| formula | space group | system | method | remark | result |
|---|---|---|---|---|---|
| BaCuO₆Se₂ | C2/c | calculated at 300 K | r²SCAN | - | single-grain lattice thermal conductivity κ_l (a axis, 100 nm grain) 0.91 W/(m·K); lattice thermal conductivity along the b axis within a single 100 nm grain 1.9 W/(m·K); κ_L along c in a single 100 nm grain 1.3 W/(m·K) |
| Al₁₀O₁₆Zn | R3m | Zn monovacancy | r²SCAN with HSE06 band edges | - | zero-phonon line for electron capture in charge state -1 3.73 eV; Franck–Condon shift for electron capture at charge -1 1.31 eV; mean phonon energy E_ph for capture of an electron by the -1 charge state 81 meV; Huang–Rhys factor (lower bound) for electron capture in the -1 charge state 16.2; classical activation energy for non-radiative electron capture by a centre of charge -1 1.13 eV; free-to-bound emission peak (radiative electron capture, initial q = -1) 2.43 eV |
| La4SiO8 | Pnma | - | r²SCAN shifted to the HSE06 gap | - | a-axis refractive index at 589 nm 1.95; real part of the refractive index for E ∥ b at 589 nm 1.93; refractive index at 589 nm for light polarized along c 1.96 |
| Be₅Se₂Te₃ | I-4m2 | Sb-on-Te substitution, Wyckoff position 2c at (0, 0.5, 0.25), growth conditions giving the defect its lowest formation energy | r²SCAN with HSE06 band edges | further charges may be stable | formation energy ΔE_f with the Fermi level at the center of the bandgap 0.59 eV |